Calculated properties

| Compound | Space group | Method | Result |
|---|---|---|---|
| B$_6$NP$_4$As | No. 156 | PET-MAD-S 1.6 (machine-learned potential) | cell volume (Z = 1) 133.4 Å³; volume per atom 11.12 Å³ |
| Ba$_3$GeS$_4$O | No. 160 | HSE06 | unit cell volume (hexagonal axes) 777.6 Å³; number of atoms in the cell 27 |